DFT results

crystal & symmetry & method & remark & result \\
\hline
hexagonal Ba2NiTcO6 & No. 186 & r2SCAN+U & - & net magnetic moment 3.0 μB/formula unit \\
cubic Sc4NiZn & No. 216 & r²SCAN & - & net magnetic moment 0.00 μB/formula unit \\
tetragonal BaLaPb6 & No. 123 & r²SCAN & - & magnetic moment per formula unit 0.00 μB \\
hexagonal NiCu & No. 187 & WC & doubtful & total spin moment 0.16 μB/formula unit \\
Ca2BiI & Fd-3m & r²SCAN & - & net moment 0.00 μB/formula unit \\
Ta4Si3N8 & P63/mmc & r²SCAN & - & total magnetic moment per formula unit 0.00 μB \\
tetragonal Bi7Ga16PS32 & No. 79 & r2SCANh & - & total magnetic moment 0.00 μB/formula unit \\
orthorhombic ZrIrBe & No. 51 & r²SCAN & - & magnetic moment per formula unit 0.00 μB \\
Pb3Ce4Zr3O20 & Pmm2 & HSE & - & magnetic moment per formula unit 0.00 μB \\
orthorhombic K2ZrO3 & No. 36 & r²SCAN & - & magnetic moment per formula unit 0.00 μB \\
orthorhombic Fe2InPb & No. 44 & HISS & another spin order may be lower & total magnetic moment per formula unit 5.42 μB \\
rhombohedral Ba2PdAl & No. 160 & r2SCAN+rVV10 & the magnetic order is undecided & total spin moment per formula unit 0.75 μB \\
orthorhombic Ca2CoO4 & No. 70 & PBE0 & - & magnetic moment 0.00 μB/formula unit \\
Li5O2(OH) & P-1 & r²SCAN & - & net magnetic moment 0.00 μB per formula unit \\
hexagonal Zr10Al9C16 & No. 194 & r²SCAN & - & total spin moment 0.00 μB/formula unit \\
monoclinic Cu2ZnSiSe2S2 & No. 5 & r2SCAN+rVV10 & - & net magnetic moment 0.00 μB per formula unit \\
1T-CrTe2 & No. 164 & HISS & - & total magnetic moment 2.46 μB/formula unit \\
orthorhombic K2TiS3 & No. 63 & r²SCAN & - & magnetic moment 0.00 μB per formula unit \\
MnFe7B4 & Cmm2 & revPBE & another spin order may be lower & total magnetic moment per formula unit 12.77 μB \\
hexagonal Sc5Sn3 & No. 193 & HSE06+D3 & - & total magnetic moment 0.00 μB per formula unit \\
hexagonal TmCo2Ga3 & No. 191 & r²SCAN & 4f moments left out & net magnetic moment 0.00 μB per formula unit \\
trigonal MgZn3S4 & No. 156 & r²SCAN & - & net moment per formula unit 0.00 μB \\
trigonal La3ThPO5 & No. 156 & GGA-PBE & - & total magnetic moment 0.00 μB per formula unit \\
Rh4NiMn5 & P3m1 & GGA-PBEsol & - & net moment per formula unit 0.39 μB \\